DFT results

Q: What does r2SCAN+rVV10 give for Ni₅Ca₄N₅ (P4/m)?
A: The conventional cell volume (14 atoms) is 221.2 Å³.

Task: estimate the HSE06 result for In3AlP2Sb2 (P3m1).
Answer: volume of the conventional unit cell (8 atoms) 230.0 Å³

Task: estimate the r2SCAN result for Cu₅Sm₄P₇ (I-42m).
Answer: unit cell volume (Z = 2) 560.3 Å³

Q: What does r2SCAN give for Ga₄Ni₆La (P-6m2)?
A: The unit cell volume is 154.6 Å³, the number of atoms in the cell is 11 and the volume per atom is 14.05 Å³.

Task: estimate the r2SCAN result for MoAuZn (P4mm).
Answer: conventional cell volume 92.81 Å³, number of formula units Z 2 and volume per atom 15.47 Å³

Q: What does r2SCAN+D4 give for HfMgTe₂IBr (P3m1)?
A: The volume of the unit cell (6 atoms) is 189.3 Å³.

Q: What does rev-vdW-DF2 give for ZnCaSrN₂ (I4mm)?
A: The conventional cell volume is 178.2 Å³, the number of formula units Z is 2 and the volume per atom is 17.82 Å³.

Q: What does HSE06 give for Y₂GeO₅ (C2/c)?
A: The unit cell volume (Z = 12) is 1432 Å³.

Q: What does LDA give for fluorite-type CuAl₂?
A: The conventional cell volume (12 atoms) is 181.8 Å³ and the volume per atom is 15.15 Å³.

Q: What does MACE-MPA-0 (machine-learned potential) give for AlSc₅YN₇ (R3m)?
A: The volume of the unit cell (hexagonal axes, 42 atoms) is 484.6 Å³ and the volume per atom is 11.54 Å³.

Task: estimate the r2SCAN result for TaSn₈Ga₁₅O₃₂ (P1).
Answer: volume of the unit cell (Z = 1) 850.1 Å³ and volume per atom 15.18 Å³

Q: What does HSE06 give for Al₃MgBa (F222)?
A: The cell volume V is 501.0 Å³ and the number of atoms in the cell is 20.

Task: estimate the PBEsol result for Si₂AlMo₂N₅ (R3m).
Answer: unit cell volume (hexagonal axes, 30 atoms) 262.5 Å³

Task: estimate the PET-MAD-S 1.6 (machine-learned potential) result for TiZrHf₂N₄ (P-6m2).
Answer: volume of the conventional unit cell 89.17 Å³, number of formula units Z 1 and volume per atom 11.15 Å³

Task: estimate the non-SCC DFTB (tight binding) result for alpha-cristobalite SiO₂.
Answer: unit cell volume 162.2 Å³ and number of formula units Z 4

Task: estimate the PBEsol result for PbAgLiN₂ (P-4m2).
Answer: volume of the unit cell (5 atoms) 73.90 Å³ and volume per atom 14.78 Å³

Q: What does r2SCAN give for GaMnPo₂ (P-3m1)?
A: The unit cell volume (8 atoms) is 269.3 Å³ and the volume per atom is 33.66 Å³.

Q: What does PET-OMat-S (machine-learned potential) give for Ga₈IrCu₃ (Pm-3m)?
A: The unit cell volume is 202.5 Å³ and the number of formula units Z is 1.

Task: estimate the r2SCAN+D4 result for Mg₅Se₂Te₃ (I-4m2).
Answer: unit cell volume (20 atoms) 605.1 Å³ and volume per atom 30.26 Å³

Task: estimate the r2SCAN result for La3Tl3S3TeSe2 (Cm).
Answer: unit cell volume (Z = 2) 766.4 Å³ and volume per atom 31.93 Å³

Task: estimate the PBE result for TaInSr₂O₆ (C2/m).
Answer: unit cell volume 276.6 Å³ and number of formula units Z 2

Q: What does r2SCAN give for Ru2Co2Al7 (C2/m)?
A: The unit-cell volume (Z = 2) is 303.7 Å³.

Q: What does r2SCAN give for Cu₃Ta (P4/mmm)?
A: The unit cell volume is 52.48 Å³ and the number of atoms in the cell is 4.

Task: estimate the HSE12s+SOC result for MgAs₂O₆ (C2/m).
Answer: conventional cell volume 221.7 Å³, number of atoms in the cell 18 and volume per atom 12.32 Å³